Calculations on TbCoC (P42/mmc, no. 131) with r²SCAN yield a net moment of the non-4f electrons of 0.00 μB per formula unit.
Calculations on Pr2Fe2Si2C (C2/m) with r²SCAN yield a net moment of the non-4f electrons of 0.00 μB per formula unit.